Simulation summary

formula & symmetry & theory & result \\
\hline
CuF2Na & R-3m & r²SCAN & volume of the unit cell (hexagonal axes) 164.0 Å³; number of formula units Z 3 \\
Ru3TbZr2 & P4/mmm & r²SCAN & volume of the unit cell (6 atoms) 108.4 Å³ \\
Ge2La2Sn & P4/mbm & r²SCAN & volume of the unit cell (Z = 2) 264.6 Å³ \\
Rb2NaInICl3 & Pm & HSE06 & volume of the unit cell (8 atoms) 293.7 Å³; volume per atom 36.71 Å³ \\
La2SnSe & P4/mmm & r2SCAN+rVV10 & volume of the unit cell (Z = 1) 127.9 Å³ \\
Ag2MoI4O14 & C2/c & optB88-vdW & volume of the unit cell 1231 Å³; number of atoms in the cell 84 \\
Cd12SSe9Te2 & Cm & Stillinger-Weber (force field) & volume of the unit cell 1364 Å³; number of atoms in the cell 48 \\
CuFTeZn & P4/nmm & HISS+SOC & volume of the unit cell 131.0 Å³; number of formula units Z 2 \\
Lu5Si4 & P21/c & r²SCAN & volume of the unit cell (Z = 4) 767.2 Å³; volume per atom 21.31 Å³ \\
GeYSbS4 & I-4m2 & PET-MAD-S 1.6 (machine-learned potential) & volume of the unit cell (Z = 2) 327.8 Å³; volume per atom 23.41 Å³ \\
Cs2Na4O5Zn2 & P42/mnm & r2SCAN+rVV10 & volume of the unit cell (Z = 2) 436.5 Å³ \\
Ca2N3Nb & C2/c & PBEsol & volume of the unit cell 361.5 Å³; number of atoms in the cell 24 \\
In7PbSn & P312 & HSE12s+SOC & volume of the unit cell (9 atoms) 245.6 Å³ \\
CaLiMg & I4mm & PET-OMat-S (machine-learned potential) & volume of the unit cell 164.7 Å³; number of atoms in the cell 6 \\
ScSi2 & Cmcm & r²SCAN & volume of the unit cell 201.8 Å³; number of atoms in the cell 12; volume per atom 16.82 Å³ \\
NaSbF6 (sodium hexafluoroantimonate) & Fm-3m & PET-OMAD-S (machine-learned potential) & volume of the unit cell (Z = 4) 601.2 Å³ \\
L12 Pt3Y & - & MACE-MPA-0 (a learned potential that was trained on PBE), at its own relaxed structure and not DFT's & volume of the unit cell (Z = 1) 71.08 Å³ \\
Ho3Ni2TaO9 & P21/c & r2SCAN+U & volume of the unit cell (Z = 4) 686.4 Å³ \\
CsSnBr3 (cesium tin bromide) & R-3c & LDA & volume of the unit cell (hexagonal axes) 1077 Å³; number of formula units Z 6 \\
Li2AgPb & F-43m & rev-vdW-DF2 & volume of the unit cell (Z = 4) 311.3 Å³ \\
MgCN2 (magnesium cyanamide) & C2/m & LDA & volume of the unit cell 83.55 Å³; number of formula units Z 2 \\
K3SbTe3 & R3m & MACE-MPA-0 (machine-learned potential) & volume of the unit cell (hexagonal axes) 869.3 Å³; number of atoms in the cell 21 \\
Ba2LaO4Sr & C2/m & SOGGA & volume of the unit cell 292.1 Å³; number of atoms in the cell 16 \\
BiO6SbSr2 & R-3 & SevenNet-0 (machine-learned potential) & volume of the unit cell (hexagonal axes) 458.7 Å³; number of formula units Z 3 \\